Calculated properties

We ran BEEF-vdW on MgScS2 in R-3m and found that its in-plane ρλ product is 12.55 10⁻¹⁶ Ω m² and its ρλ product along [001] is 36.19 10⁻¹⁶ Ω m².

We ran GGA-PBEsol on Mg3Zn2 in P-3m1 and found that its in-plane ρλ product is 15.23 10⁻¹⁶ Ω m², its ρλ product along [001] is 21.79 10⁻¹⁶ Ω m², its Hill-averaged Poisson ratio is 0.223, its longitudinal acoustic velocity (polycrystalline average) is 5.164 km/s, its transverse wave speed cT in a polycrystalline solid is 3.084 km/s and its Debye temperature from elastic wave velocities is 377.6 K.